{"formula": "Cs2MgMnF6", "sg": "P63mc", "xc": "r²SCAN+U", "cell volume V [Å³]": 330.6, "number of atoms in the cell": 20}
{"formula": "InMo3Te3", "sg": "P63/m", "xc": "DFT-r2SCAN", "cell volume V [Å³]": 367.2, "number of atoms in the cell": 14}